Calculated properties

GaAlSb2 (I-42d); PET-OMAD-S (machine-learned potential); volume of the unit cell: 461.2 Å³; number of formula units Z: 4
MgSr2Al7 (P-4m2); PET-OMat-S (machine-learned potential); volume of the conventional unit cell: 230.1 Å³; number of atoms in the cell: 10; volume per atom: 23.01 Å³
Ca5Bi2As2 (Cmce); r2SCAN+rVV10; volume of the unit cell: 1036 Å³; number of atoms in the cell: 36
HgSe (mercury selenide) (P42/mnm); LDA; volume of the unit cell (Z = 4): 237.5 Å³; volume per atom: 29.69 Å³
Bi3SbS4F4 (Pm); PET-MAD-S 1.6+D3(BJ) (machine-learned potential); unit cell volume (12 atoms): 224.4 Å³
YPtInAl4 (P4/mmm); r2SCAN; cell volume V: 133.8 Å³; number of formula units Z: 1; volume per atom: 19.12 Å³
In2GaBP4 (Pmm2); PBEsol; unit cell volume: 160.3 Å³; number of formula units Z: 1
Li7Si2B3O12 (P-4); r2SCAN; unit cell volume (24 atoms): 199.9 Å³